Cu3Si (Pm-3m), (111) surface, 10.4 Å film; GGA-PBEsol; surface energy σ: 1.31 J/m2
Sr2CrN3 (P-1), (110) surface, ending in Sr over 2 N; r²SCAN (remark: The ionisation energy lies outside the usual range, so it may be wrong); surface energy σ: 0.88 J/m2
delafossite YCuO2 (R-3m), (11-20) surface, ending in YCuO2 over YCuO2; r²SCAN; surface energy σ: 1.13 J/m2
La$_{3}$Rh$_{2}$(10-11) slab (No. 148); r²SCAN; surface energy σ: 0.76 J/m2
In$_{2}$LaPd$_{4}$(101) slab (No. 139), thickness t = 13.1 Å; optB88-vdW (remark: doubtful: it includes the strain energy of another functional's geometry); surface energy σ: 1.14 J/m2
KBa12Ir4 (Im-3), (411) surface; r2SCAN+rVV10; surface energy σ: 0.43 J/m2
Co$_{2}$Se$_{3}$Sn$_{3}$(0001) slab (No. 148), spin-restricted; r²SCAN; surface energy σ: 0.96 J/m2
NbW$_{9}$(001) slab (No. 10); r²SCAN; surface energy σ: 3.44 J/m2
ordered CdGeAs$_{0.5}$P$_{1.5}$(101) slab (No. 5); r²SCAN; surface energy σ: 0.70 J/m2
Li$_{4}$O$_{8}$Zr$_{3}$(012) slab (No. 13); r²SCAN; surface energy σ: 1.10 J/m2
ordered Cd$_{0.75}$Hg$_{0.25}$S(010) slab (No. 31), thickness t = 14.3 Å; r²SCAN; surface energy σ: 0.32 J/m2
HfPb$_{7}$Sn$_{8}$Te$_{16}$(111) slab (No. 1); r²SCAN; surface energy σ: 0.18 J/m2
B$_{8}$La$_{2}$O$_{15}$(110) slab (No. 13); r²SCAN; surface energy σ: 0.89 J/m2
AlFe$_{4}$Sb$_{2}$Ta$_{3}$(051) slab (No. 44), spin-restricted; r²SCAN (remark: may be polar); surface energy σ: 2.38 J/m2
Cl$_{6}$KV(201) slab (No. 15); r2SCAN+rVV10 (remark: perhaps lowered by a distortion); surface energy σ: 0.26 J/m2
ordered ScTe$_{0.75}$Se$_{0.25}$(010) slab (No. 65); r²SCAN; surface energy σ: 0.39 J/m2
GeHf$_{6}$Sn$_{2}$(10-10) slab (No. 189), thickness t = 19.6 Å; r²SCAN; surface energy σ: 1.94 J/m2
Ga$_{2}$O$_{4}$V(011) slab (No. 74), top layer half a plane of Ga, then Ga and O; r²SCAN; surface energy σ: 0.82 J/m2
MnSiSm(103) slab (No. 129), top layer Si, then Sm, Mn and Si; r²SCAN; surface energy σ: 1.47 J/m2
Cu$_{4}$NiSc$_{5}$(110) slab (No. 123), top layer Cu4NiSc5, then Cu4NiSc5; r²SCAN; surface energy σ: 1.41 J/m2
BaSiF6 (R-3m), (01-12) surface, ending in half a plane of F over 2 F and BaSi; r²SCAN; surface energy σ: 0.58 J/m2
Cu$_{7}$Ni$_{3}$(010) slab (No. 12), thickness t = 3.5 Å; DFT-LDA (remark: doubtful: it includes the strain energy of another functional's geometry); surface energy σ: 2.28 J/m2
Er2Zr3Sn4 (P21/c), (30-2) surface; r²SCAN; surface energy σ: 1.39 J/m2
α-MoSi2 (I4/mmm), (101) surface; r²SCAN; surface energy σ: 2.34 J/m2
GaInS$_{3}$(010) slab (No. 36), top layer S, then S and Ga; r2SCAN+rVV10; surface energy σ: 0.14 J/m2
AgCa$_{2}$O$_{6}$Sb(100) slab (No. 11); r2SCAN+rVV10 (remark: may be polar); surface energy σ: 1.29 J/m2
Au$_{2}$Ga$_{2}$Zn(10-10) slab (No. 194); r²SCAN; surface energy σ: 0.69 J/m2
Ba$_{3}$FeO$_{8}$Si$_{2}$(001) slab (No. 12); r²SCAN (remark: perhaps lowered by a distortion); surface energy σ: 0.74 J/m2
VMnCo3Si (R3m), (11-23) surface; r²SCAN; surface energy σ: 2.31 J/m2
Ag$_{16}$Se$_{32}$Si$_{7}$Zn$_{8}$Zr(101) slab (No. 82); r²SCAN; surface energy σ: 0.31 J/m2
germanium (Ge) (No. 4), (100) face; r²SCAN; surface energy σ: 0.87 J/m2 [experiment: Ge (Fd-3m): surface energy 1.06 J/m² ({111} implied)]
Sn$_{2}$H$_{3}$CPO$_{3}$Cl$_{2}$(001) slab (No. 2), top layer Sn, then Cl; r2SCAN+rVV10; surface energy σ: 0.21 J/m2